{"compound": "orthorhombic copper metagermanate", "method": "r²SCAN+U+rVV10 with independent particles and r²SCAN+U+rVV10's gap, where absorption reaches 1 per μm", "remark": "by direct transitions alone, 0.38 eV above the indirect gap", "photon energy at which absorption reaches 1 per μm [eV]": 2.82}